{"formula": "tetragonal Ti2N (210)/rhombohedral CuAlO2 (01-12) interface", "xc": "r²SCAN+rVV10 with HSE06 band edges", "remark": "this method failed a lab check: a barrier's change between two metals on one substrate", "n-type Schottky barrier [eV]": 1.36, "p-type Schottky barrier [eV]": 2.14}
{"formula": "diamond (001)/WB2 interface", "xc": "r²SCAN with HSE06 band edges", "remark": "this method failed its lab check", "n-type Schottky barrier [eV]": 4.89, "p-type Schottky barrier [eV]": 0.40}
{"formula": "fcc Al (100)/orthorhombic YF3 (010) interface", "xc": "r²SCAN+rVV10 with HSE06 band edges", "remark": "this method failed a lab check: a barrier's change between two metals on one substrate", "n-type Schottky barrier [eV]": 3.09, "p-type Schottky barrier [eV]": 7.22}
{"formula": "AlN (000-1)/CaGe2 interface", "xc": "r²SCAN with HSE06 band edges", "remark": "this method failed its lab check", "n-type Schottky barrier [eV]": 1.53, "p-type Schottky barrier [eV]": 4.08}
{"formula": "trigonal Sb2Te (0001)/cubic Cs2PbCl6 (111) interface", "xc": "r²SCAN+rVV10 with HSE06 band edges", "remark": "this method failed a lab check: a barrier's change between two metals on one substrate", "n-type Schottky barrier [eV]": 0.38, "p-type Schottky barrier [eV]": 2.04}
{"formula": "oP10-CrB4 (001)/trigonal CaZn2As2 (0001) interface", "xc": "r²SCAN+rVV10 with HSE06 band edges", "remark": "this method failed a lab check: a barrier's change between two metals on one substrate", "n-type Schottky barrier [eV]": 0.83, "p-type Schottky barrier [eV]": 0.38}
{"formula": "TaB2 on InGaAs2(110)", "xc": "r²SCAN with HSE06 band edges", "remark": "this method failed a lab check: a barrier's change between two contacts on one III–V crystal; this method failed a lab check: a barrier's change between two nitrides or other such compounds on Si or Ge", "n-type Schottky barrier [eV]": -0.318, "p-type Schottky barrier [eV]": 0.837}
{"formula": "amorphous Mg0.9La0.1O1.05 on Ge", "xc": "r²SCAN with hybrid band edges", "remark": "a learned potential made the glass; this method failed its lab check", "electron injection barrier [eV]": 2.518, "hole injection barrier [eV]": 2.481}
{"formula": "Ti3Sb on Si(111)", "xc": "r²SCAN with HSE06 band edges", "remark": "this method failed its lab check", "n-type Schottky barrier [eV]": 0.18, "p-type Schottky barrier [eV]": 0.94}
{"formula": "W (110) on top of ZnF2 (110)", "xc": "r²SCAN+rVV10 with HSE06 band edges", "n-type Schottky barrier [eV]": 1.70}
{"formula": "AlGaN2 (000-1)/MgEr interface", "xc": "r²SCAN with HSE06 band edges", "remark": "this method failed its lab check; 4f levels left out", "n-type Schottky barrier [eV]": 1.30, "p-type Schottky barrier [eV]": 2.88}
{"formula": "GaAs (001)/MoNi3 interface", "xc": "r²SCAN with HSE06 band edges", "remark": "this method failed its lab check", "n-type Schottky barrier [eV]": 0.72, "p-type Schottky barrier [eV]": 0.51}
{"formula": "β-Ga2O3 (001)/CuGa2 interface", "xc": "r²SCAN with HSE06 band edges", "remark": "this method failed its lab check", "n-type Schottky barrier [eV]": 1.32, "p-type Schottky barrier [eV]": 2.87}
{"formula": "α-V3S (100)/trigonal Te (10-10) interface", "xc": "r²SCAN+rVV10 with HSE06 band edges", "remark": "this method failed a lab check: a barrier's change between two metals on one substrate", "n-type Schottky barrier [eV]": 0.42, "p-type Schottky barrier [eV]": -0.01}
{"formula": "ZrNi on diamond(001)", "xc": "r²SCAN with HSE06 band edges", "remark": "this method failed its lab check", "n-type Schottky barrier [eV]": 4.07, "p-type Schottky barrier [eV]": 1.23}
{"formula": "CsCl-type ThTe (110)/C-type Pr2O3 (110) interface", "xc": "r²SCAN+rVV10 with HSE06 band edges", "remark": "this method failed a lab check: a barrier's change between two metals on one substrate; 4f levels left out", "n-type Schottky barrier [eV]": 0.99, "p-type Schottky barrier [eV]": 4.06}